First-principles data

According to r²SCAN+rVV10, C12H14Cl2O4 (C2/c) has a conduction-band effective mass along c of 3.6 mₑ.